Computed values

DFT-PBEsol run on PtPd₃Ti₄Ge₄ [P4̄3m] (remark: doubtful) finished: relative permittivity εr (electronic contribution, averaged over directions) = 20.92, n∞ (orientational average) = 4.574